formula	symmetry	system	method	result
Lu(IO3)(SO4)	P-1, triclinic	-	r²SCAN+rVV10	ρ_calc 5.23 g/cc; cohesion energy 4.66 eV/atom
CsHgBrCl2	P4/mmm, tetragonal	-	r²SCAN+rVV10	E_f -1.38 eV/atom
GdTe2O5Cl	P4/nmm	-	r²SCAN+rVV10	mean atomic volume 14.1 Å³/atom
MoB	Cmcm, orthorhombic	on the lattice of NbB	DFT-PBEsol	nearest-neighbor distance averaged over all atoms 2.135 angstrom; ⟨d⟩ from the Mo site to its 7 NNs 2.419 angstrom
Tl2TiF6	P-3m1	-	DFT (r2SCAN)	energy gain upon hole self-trapping 1.25 eV; depth of the hole polaron level 2.96 eV; activation energy for hole hopping 0.48 eV
PtSnSe	P2_13, cubic	-	r²SCAN, of the electrons alone, at long wavelengths	real part of the refractive index 4.673; Δn 0.000
AgNiF3	R-3c, rhombohedral	-	r²SCAN+U fit to orders, Monte Carlo	T_N (fit to magnetic configurations) 143 K
YNi4Pd	F-43m	-	DFT (r2SCAN)	magnetic moment 0.32 μB per atom
LaPdBiSb	P4/nmm, tetragonal	-	DFT (r2SCAN)	magnetic moment 0.00 μB per atom
Ba2TiPoO6	Fm-3m	-	hybrid DFT (HSE06)	E_f -2.47 eV/atom
Ga2SiO5	P2_1/m, monoclinic	-	DFT (r2SCAN)	mean atomic volume 11.9 Å³/atom
HfZr2NbN4	I-4m2, tetragonal	-	SevenNet-l3i5 (machine-learned potential)	E_f -1.55 eV/atom
Na5LuMo4O16	I4_1/a, tetragonal	-	hybrid DFT (HSE06)	theoretical band gap Eg 5.29 eV
ordered InP0.75Sb0.25	P-43m, cubic	-	DFT (LDA)	bulk modulus 63 GPa
Mg(ClO4)2	I-4m2, tetragonal	compare: mixture	PBE against the same mixture	PBE decomposition energy Ed (compound minus competing-phase mixture) 199 meV/atom
K2NaBiBr6	P2_1/c, monoclinic	-	DFT (r2SCAN)	energy gain upon hole self-trapping 0.72 eV; depth of the hole polaron level 2.22 eV